Simulation summary

crystal; space group; case; method; remark; result
CdSiAsP; #9; arsenic vacancy (VAs); r2SCAN with HSE06 band edges; -; "0–0 transition energy for electron capture starting from charge state 0 1.09 eV; E_rel (e⁻ capture at q = 0) 0.21 eV; mean phonon energy ħω for electron capture at q = 0 34 meV; lower bound on the HR factor for electron capture at charge 0 6.1; configuration-coordinate crossing-point barrier for electron capture by the 0 charge state 0.96 eV; peak emission energy Eem for electron capture at charge 0 (if radiative) 0.89 eV"
MgHgSi2P4; I-4; P vacancy; r2SCAN with HSE06 band edges; further charges may be stable; "0–0 transition energy for electron capture starting from charge state 0 1.20 eV; E_rel (e⁻ capture at q = 0) 0.37 eV; mean phonon energy ħω for electron capture at q = 0 25 meV; configuration-coordinate crossing-point barrier for electron capture by the 0 charge state 0.47 eV; peak emission energy Eem for electron capture at charge 0 (if radiative) 0.83 eV; emission FWHM at 300 K for electron capture in charge state 0 0.34 eV"
La3ONS2; #12; lanthanum vacancy (VLa), Wyckoff 4i, at 0.2 0 0.67 in direct coordinates; r2SCAN with HSE06 band edges; -; "0–0 transition energy for electron capture starting from charge state -2 1.54 eV; E_rel (e⁻ capture at q = -2) 0.82 eV; mean phonon energy ħω for electron capture at q = -2 38 meV; lower bound on the HR factor for electron capture at charge -2 21.6; configuration-coordinate crossing-point barrier for electron capture by the -2 charge state 0.16 eV; peak emission energy Eem for electron capture at charge -2 (if radiative) 0.72 eV"
PtF4; #43; oxygen atom occupying a fluorine lattice site (OF), site 16b, x/a = 0.12, y/b = 0.09, z/c = 0.26; r2SCAN with HSE06 band edges; -; "zero-phonon line (ZPL) for hole capture at q = -1 2.71 eV; Franck–Condon relaxation energy on hole trapping by the -1 charge state 0.21 eV; mean phonon energy of the q → q + 1 hole-capture transition with q = -1 62 meV; lower bound on the Huang–Rhys factor S for hole capture in charge state -1 3.3; ΔEb (classical, nonradiative hole capture, q = -1) 7.59 eV; emission maximum assuming radiative hole capture by a center of charge -1 2.51 eV"